Simulation summary

DFT (r2SCAN) gives Pd3Ag5 (Cmmm) a palladium 4d density of states at the Fermi energy per eV per palladium atom of 0.26 and a silver 4d density of states at the Fermi energy per eV per silver atom of 0.051.

DFT (r2SCAN) predicts that Pd2Au3In2 (C2/m) has a palladium 4d density of states at the Fermi energy per eV per palladium atom of 0.19, a gold 5d density of states at the Fermi energy per eV per gold atom of 0.077, an indium 5s density of states at the Fermi energy per eV per indium atom of 0.11 and an indium 5p density of states at the Fermi energy per eV per indium atom of 0.34.

DFT (r2SCAN) gives TiIr6Zn5 (Immm) a titanium 3d density of states at the Fermi energy per eV per titanium atom of 0.30, an iridium 5d density of states at the Fermi energy per eV per iridium atom of 0.46 and a zinc 3d density of states at the Fermi energy per eV per zinc atom of 0.026.

DFT (r2SCAN) gives Mg14ZrBi (Amm2) a zirconium 4d density of states at the Fermi energy per eV per zirconium atom of 1.58, a bismuth 6s density of states at the Fermi energy per eV per bismuth atom of 0.012 and a bismuth 6p density of states at the Fermi energy per eV per bismuth atom of 0.23.

r2SCAN+rVV10 gives Sr10Bi4O3 (I4/mmm) a strontium 4d density of states at the Fermi energy per eV per strontium atom of 0.51, a bismuth 6s density of states at the Fermi energy per eV per bismuth atom of 0.037, a bismuth 6p density of states at the Fermi energy per eV per bismuth atom of 0.052 and an oxygen 2p density of states at the Fermi energy per eV per oxygen atom of 0.020.

DFT (r2SCAN) gives YMg3Cu2 (P63/mmc) an yttrium 4d density of states at the Fermi energy per eV per yttrium atom of 1.66 and a copper 3d density of states at the Fermi energy per eV per copper atom of 0.10.

DFT (r2SCAN) gives Y4Ni2In5 (P2/m) an yttrium 4d density of states at the Fermi energy per eV per yttrium atom of 0.79, a nickel 3d density of states at the Fermi energy per eV per nickel atom of 0.30, an indium 5s density of states at the Fermi energy per eV per indium atom of 0.036 and an indium 5p density of states at the Fermi energy per eV per indium atom of 0.40.

DFT (r2SCAN) predicts that TaNbRuPt (Pmmm) has a tantalum 5d density of states at the Fermi energy per eV per tantalum atom of 0.85, a niobium 4d density of states at the Fermi energy per eV per niobium atom of 0.98, a ruthenium 4d density of states at the Fermi energy per eV per ruthenium atom of 0.60 and a platinum 5d density of states at the Fermi energy per eV per platinum atom of 0.25.

DFT (r2SCAN) gives YCo2RhB2 (Cmmm) an yttrium 4d density of states at the Fermi energy per eV per yttrium atom of 0.25, a cobalt 3d density of states at the Fermi energy per eV per cobalt atom of 0.29, a rhodium 4d density of states at the Fermi energy per eV per rhodium atom of 0.31 and a boron 2p density of states at the Fermi energy per eV per boron atom of 0.12.

DFT (r2SCAN) gives Co3FeN4 (I-42m) a cobalt 3d density of states at the Fermi energy per eV per cobalt atom of 0.64, an iron 3d density of states at the Fermi energy per eV per iron atom of 0.72 and a nitrogen 2p density of states at the Fermi energy per eV per nitrogen atom of 0.23.

DFT (r2SCAN) gives PuIr3B2 (P6/mmm) a plutonium 6d density of states at the Fermi energy per eV per plutonium atom of 0.12, a plutonium 5f density of states at the Fermi energy per eV per plutonium atom of 0.99, an iridium 5d density of states at the Fermi energy per eV per iridium atom of 0.20 and a boron 2p density of states at the Fermi energy per eV per boron atom of 0.058.

DFT (r2SCAN) predicts that Ag4Au (C2/m) has a silver 4d density of states at the Fermi energy per eV per silver atom of 0.037 and a gold 5d density of states at the Fermi energy per eV per gold atom of 0.069.